{"compound": "V3O4", "space_group": "I41md", "system": "transition: Néel", "method": "HSE06 fit to orders, Monte Carlo", "Néel temperature from HSE06 energy mapping [K]": 366}